Computed values

monoclinic C3H7ClFN (No. 14) by r2SCAN+rVV10 -> H–N nearest-neighbor distance 1.04 angstrom, C–H nearest-neighbor distance 1.08 angstrom, C–F nearest-neighbor distance 1.40 angstrom, H–Cl nearest-neighbor distance 2.08 angstrom
Ta4MnRu3 (Pmmm) by DFT (r2SCAN) -> Ta–Mn nearest-neighbor distance 2.61 angstrom, Ta–Ru nearest-neighbor distance 2.66 angstrom
Fe2Rh9Ir (P4/mmm) by DFT (r2SCAN) -> Fe–Rh nearest-neighbor distance 2.64 angstrom, d_NN(Rh–Rh) 2.67 angstrom, Rh–Ir nearest-neighbor distance 2.68 angstrom
In2Sb (P-3m1) by r2SCAN+rVV10 -> In–Sb nearest-neighbor distance 3.00 angstrom
orthorhombic BaFeSi (No. 63) by r2SCAN+rVV10 -> Fe–Si nearest-neighbor distance 2.32 angstrom, Ba–Fe nearest-neighbor distance 3.37 angstrom
tetragonal BaGePd2Se4 (No. 121) by r2SCAN+rVV10 -> Ge–Se nearest-neighbor distance 2.41 angstrom, Pd–Se nearest-neighbor distance 2.56 angstrom, Ba–Se nearest-neighbor distance 3.27 angstrom
Y2Ag3Zn (Pmm2) by DFT (r2SCAN) -> Ag–Zn nearest-neighbor distance 2.62 angstrom, d_NN(Ag–Ag) 2.74 angstrom, Y–Ag nearest-neighbor distance 3.12 angstrom, Y–Zn nearest-neighbor distance 3.16 angstrom
tetragonal AlCInY2 (No. 123) by DFT (r2SCAN) -> Al–C nearest-neighbor distance 1.98 angstrom, Y–C nearest-neighbor distance 2.53 angstrom, Y–In nearest-neighbor distance 3.21 angstrom
orthorhombic C4RhY3 (No. 71) by DFT (r2SCAN) -> d_NN(C–C) 1.44 angstrom, Rh–C nearest-neighbor distance 2.28 angstrom, Y–C nearest-neighbor distance 2.55 angstrom
tetragonal Br4ClInK4 (No. 87) by r2SCAN+rVV10 -> K–Cl nearest-neighbor distance 3.15 angstrom, K–Br nearest-neighbor distance 3.24 angstrom, In–Cl nearest-neighbor distance 3.25 angstrom
orthorhombic Bi2LaSn2 (No. 63) by r2SCAN+rVV10 -> Sn–Bi nearest-neighbor distance 3.26 angstrom, d_NN(Sn–Sn) 3.30 angstrom, d_NN(Bi–Bi) 3.31 angstrom, La–Bi nearest-neighbor distance 3.32 angstrom
orthorhombic AuBa2Pd2 (No. 71) by DFT (r2SCAN) -> Pd–Au nearest-neighbor distance 2.85 angstrom, d_NN(Pd–Pd) 2.85 angstrom, Ba–Pd nearest-neighbor distance 3.20 angstrom
CsAgMgTe2 (I-4m2) by r2SCAN+rVV10 -> Ag–Te nearest-neighbor distance 2.85 angstrom, Mg–Te nearest-neighbor distance 2.85 angstrom, Cs–Te nearest-neighbor distance 3.93 angstrom
orthorhombic BaMg10Zn2 (No. 69) by DFT (r2SCAN) -> Mg–Zn nearest-neighbor distance 2.86 angstrom, d_NN(Mg–Mg) 2.88 angstrom, Ba–Mg nearest-neighbor distance 3.64 angstrom
monoclinic PPd8Si2 (No. 12) by DFT (r2SCAN) -> Pd–Si nearest-neighbor distance 2.32 angstrom, Pd–P nearest-neighbor distance 2.44 angstrom
trigonal Br6CdKPu (No. 163) by r2SCAN+rVV10 -> Cd–Br nearest-neighbor distance 2.78 angstrom, Pu–Br nearest-neighbor distance 2.88 angstrom, K–Br nearest-neighbor distance 3.23 angstrom
rhombohedral AmO8Th3 (No. 166) by DFT (r2SCAN) -> Am–O nearest-neighbor distance 2.28 angstrom, Th–O nearest-neighbor distance 2.37 angstrom
monoclinic Nb2Pt6Ru (No. 12) by DFT (r2SCAN) -> Nb–Pt nearest-neighbor distance 2.66 angstrom, d_NN(Pt–Pt) 2.68 angstrom, Nb–Ru nearest-neighbor distance 2.71 angstrom
monoclinic Ca2NbO6Y (No. 14) by DFT (r2SCAN) -> Nb–O nearest-neighbor distance 1.99 angstrom, Y–O nearest-neighbor distance 2.23 angstrom, Ca–O nearest-neighbor distance 2.32 angstrom
orthorhombic AlF6TlV (No. 74) by r2SCAN+U -> Al–F nearest-neighbor distance 1.79 angstrom, V–F nearest-neighbor distance 2.07 angstrom, Tl–F nearest-neighbor distance 2.68 angstrom
orthorhombic CoIrRuV (No. 47) by DFT (r2SCAN) -> Co–Ir nearest-neighbor distance 2.60 angstrom, V–Ru nearest-neighbor distance 2.60 angstrom
orthorhombic Al8Co2Pr (No. 55) by DFT (r2SCAN) -> Co–Al nearest-neighbor distance 2.32 angstrom, Pr–Al nearest-neighbor distance 3.14 angstrom
Sr3MgV2O9 (P-3m1) by DFT (r2SCAN) -> V–O nearest-neighbor distance 1.78 angstrom, Mg–O nearest-neighbor distance 2.03 angstrom, Sr–O nearest-neighbor distance 2.66 angstrom
monoclinic C15H16O2 (No. 4) by r2SCAN+rVV10 -> C–H nearest-neighbor distance 1.09 angstrom, C–O nearest-neighbor distance 1.21 angstrom, d_NN(C–C) 1.50 angstrom